| compound | space group | functional | remark | result |
|---|---|---|---|---|
| Hg4Zn2S3Se3 | #156 | Stillinger-Weber (force field) | - | volume of the unit cell (Z = 1) 297.0 Å³ |
| TaAl | Immm | r2SCAN meta-GGA | - | unit cell volume 138.3 Å³; number of formula units Z 4 |
| MgTi2C | #166 | AM05 | - | unit-cell volume (hexagonal axes, 12 atoms) 181.3 Å³; volume per atom 15.11 Å³ |
| Ag2CdSiSe2S2 | #7 | r2SCAN meta-GGA | - | unit cell volume (16 atoms) 383.8 Å³ |
| TiMoS4 | P2/m | GFN1-xTB (tight binding) | doubtful: it relaxed to a cell whose proportions differ from the given one's by over 8% | conventional cell volume 110.9 Å³; number of atoms in the cell 6 |
| LiLa2AgO2Te2 | P-4m2 | HSE06 hybrid DFT | - | unit cell volume 175.1 Å³; number of formula units Z 1 |
| ordered Al0.5In0.5S | #160 | PET-OMAD-S (machine-learned potential) | - | unit-cell volume (hexagonal axes, 12 atoms) 234.9 Å³ |
| delafossite PdCoO2 | #166 | HISS | - | cell volume V (hexagonal axes) 120.8 Å³; number of formula units Z 3 |